Calculated properties

Calculations on O₆Se₂Zr in P2₁/c, #14 with DFT (r2SCAN) yield a vibrational contribution to the entropy at 50 K of 26.1 J/(mol K), a vibrational contribution to the entropy at 100 K of 68.4 J/(mol K), a vibrational contribution to the entropy at 200 K of 145.8 J/(mol K), a vibrational contribution to the entropy at 298 K of 207.9 J/(mol K), a vibrational contribution to the entropy at 600 K of 341.1 J/(mol K) and a vibrational contribution to the entropy at 1000 K of 449.1 J/(mol K).

Calculations on Mn₂Se₄Ti in Cm, #8 with DFT (r2SCAN) yield a vibrational contribution to the entropy at 50 K of 29.4 J/(mol K), a vibrational contribution to the entropy at 100 K of 93.1 J/(mol K), a vibrational contribution to the entropy at 200 K of 193.2 J/(mol K), a vibrational contribution to the entropy at 298 K of 258.3 J/(mol K), a vibrational contribution to the entropy at 600 K of 377.3 J/(mol K) and a vibrational contribution to the entropy at 1000 K of 465.5 J/(mol K).

Calculations on NPt₂Zr₄ in Fd-3m, #227 with DFT (r2SCAN) yield a vibrational contribution to the entropy at 50 K of 25.2 J/(mol K), a vibrational contribution to the entropy at 100 K of 78.4 J/(mol K), a vibrational contribution to the entropy at 200 K of 166.6 J/(mol K), a vibrational contribution to the entropy at 298 K of 228.2 J/(mol K), a vibrational contribution to the entropy at 600 K of 344.4 J/(mol K) and a vibrational contribution to the entropy at 1000 K of 432.6 J/(mol K).

Calculations on Ga₃N₄Sc in Cm, #8 with DFT (r2SCAN) yield a vibrational contribution to the entropy at 50 K of 5.6 J/(mol K), a vibrational contribution to the entropy at 100 K of 28.0 J/(mol K), a vibrational contribution to the entropy at 200 K of 82.4 J/(mol K), a vibrational contribution to the entropy at 298 K of 132.8 J/(mol K), a vibrational contribution to the entropy at 600 K of 248.8 J/(mol K) and a vibrational contribution to the entropy at 1000 K of 344.8 J/(mol K).

Calculations on BiIO₂Sr in Cmcm, #63 with DFT (r2SCAN) yield a vibrational contribution to the entropy at 50 K of 28.0 J/(mol K), a vibrational contribution to the entropy at 100 K of 67.5 J/(mol K), a vibrational contribution to the entropy at 200 K of 126.5 J/(mol K), a vibrational contribution to the entropy at 298 K of 168.5 J/(mol K), a vibrational contribution to the entropy at 600 K of 250.0 J/(mol K) and a vibrational contribution to the entropy at 1000 K of 312.5 J/(mol K).

With DFT (r2SCAN), we obtain for MnP-type AsFe a vibrational contribution to the entropy at 50 K of 2.6 J/(mol K), a vibrational contribution to the entropy at 100 K of 14.2 J/(mol K), a vibrational contribution to the entropy at 200 K of 38.4 J/(mol K), a vibrational contribution to the entropy at 298 K of 55.8 J/(mol K), a vibrational contribution to the entropy at 600 K of 89.2 J/(mol K) and a vibrational contribution to the entropy at 1000 K of 114.4 J/(mol K). Experimentally, it has a standard entropy of 62.5 J/(mol K) (westerveldite, 298.15 K).

Calculations on Ba₃Fe₂O₉Te in P6₃mc, #186 with r2SCAN+U yield a vibrational contribution to the entropy at 50 K of 28 J/(mol K), a vibrational contribution to the entropy at 100 K of 100 J/(mol K), a vibrational contribution to the entropy at 200 K of 240 J/(mol K), a vibrational contribution to the entropy at 298 K of 351 J/(mol K), a vibrational contribution to the entropy at 600 K of 584 J/(mol K) and a vibrational contribution to the entropy at 1000 K of 768 J/(mol K).

With r2SCAN+rVV10, we obtain for AlAsCdSe in R3m, #160 a vibrational contribution to the entropy at 50 K of 20.8 J/(mol K), a vibrational contribution to the entropy at 100 K of 52.4 J/(mol K), a vibrational contribution to the entropy at 200 K of 103.2 J/(mol K), a vibrational contribution to the entropy at 298 K of 138.4 J/(mol K), a vibrational contribution to the entropy at 600 K of 205.2 J/(mol K) and a vibrational contribution to the entropy at 1000 K of 255.6 J/(mol K).